DFT results

Calculations on a P63/mmc La(0001)/I-42d CuInTe2(103) junction with r2SCAN+rVV10 (remark: this method failed a lab check: work of separation) yield a work of separation (WoS) of 2.14 J/m^2. With r2SCAN+rVV10, we obtain for a P-4m2 InGaP2(100) [zincblende (110)]/P42/mnm SnO2(100) junction a work of separation (WoS) of 1.00 J/m^2, a shortest film–substrate distance of 1.68 Å and a potential step due to the interface dipole of -0.481 eV. Calculations on Ta(110) on top of Al2O3(0001) (corundum structure) with r2SCAN+rVV10 (remark: this method failed a lab check: a work of adhesion's change between two substrates) yield an interfacial cleavage energy of 1.73 J/m^2, an adhesion energy W_ad (capped at twice the metal's surface energy) of 1.73 J/m^2 and a wetting angle θ of 113 degrees. Calculations on a Fm-3m NiSi2(111)/Pnma ThS2(001) junction with r2SCAN+rVV10 (remark: this method failed a lab check: work of separation) yield a work of separation (WoS) of 1.00 J/m^2. With r2SCAN+rVV10, we obtain for a R-3m BaGeF6(11-20)/R-3m BaSiF6(11-20) junction a work of separation (WoS) of 0.870 J/m^2, a shortest film–substrate distance of 2.75 Å and a potential step due to the interface dipole of 0.302 eV. With r2SCAN+rVV10, we obtain for P63mc AlN(11-20) on P-43m Cu3NbS4(110) a work of separation (WoS) of 0.90 J/m^2, a shortest film–substrate distance of 1.91 Å and a potential step due to the interface dipole of -0.23 eV. Calculations on a Pca21 ZrO2(100)/Fm-3m SrSe(100) junction with r2SCAN+rVV10 yield a work of separation (WoS) of 0.609 J/m^2, a shortest film–substrate distance of 2.44 Å and a potential step due to the interface dipole of 0.313 eV. Calculations on a Fm-3m Pd(100)/P-3m1 Ti2O(01-11) junction with r2SCAN+rVV10 yield a work of separation (WoS) of 4.32 J/m^2, a shortest film–substrate distance of 2.34 Å and a work function of Pd minus that of Ti2O of 1.55 eV. With r2SCAN+rVV10, we obtain for Cd(0001) on In2O3(110) (bixbyite structure) (remark: this method failed a lab check: a work of adhesion's change between two substrates) an interfacial cleavage energy of 1.05 J/m^2, an adhesion energy W_ad (capped at twice the metal's surface energy) of 0.92 J/m^2 and a wetting angle θ of 0 degrees. With r2SCAN+rVV10, we obtain for a Pnma Co2Si(100)/Pnma PtSi(011) junction a work of separation (WoS) of 3.64 J/m^2, a shortest film–substrate distance of 2.21 Å and a work function of Co2Si minus that of PtSi of -0.97 eV. Calculations on P-3m1 SrMg2N2(0001) on F-43m BeSe(111)A, fit 2 with r2SCAN+rVV10 yield a work of separation (WoS) of 2.17 J/m^2, a shortest film–substrate distance of 1.65 Å and a potential step due to the interface dipole of -1.91 eV. With r2SCAN+rVV10, we obtain for a F-43m InAs(110)/P21/m PbTi3O7(100) junction a work of separation (WoS) of 0.36 J/m^2, a shortest film–substrate distance of 1.81 Å and a potential step due to the interface dipole of 0.95 eV. Calculations on a Fdd2 PdF4(100)/I4122 CdAs2(100) junction with r2SCAN+rVV10 yield a work of separation (WoS) of 2.58 J/m^2, a shortest film–substrate distance of 1.82 Å and a potential step due to the interface dipole of 5.17 eV. Calculations on Ag(111) on top of Ga2O3(010) (β-gallia structure) with r2SCAN+rVV10 (remark: this method failed a lab check: a work of adhesion's change between two substrates) yield an interfacial cleavage energy of 1.19 J/m^2, an adhesion energy W_ad (capped at twice the metal's surface energy) of 1.19 J/m^2 and a wetting angle θ of 92 degrees. Calculations on Fm-3m ThP(100) on P-3m1 Sc2C(0001) with r2SCAN+rVV10 yield a work of separation (WoS) of 1.81 J/m^2, a shortest film–substrate distance of 2.78 Å and a work function of ThP minus that of Sc2C of -1.40 eV. With r2SCAN+rVV10, we obtain for Fm-3m KCl(100) on Fddd Sc2S3(001) a work of separation (WoS) of 0.467 J/m^2, a shortest film–substrate distance of 2.59 Å and a potential step due to the interface dipole of -1.19 eV.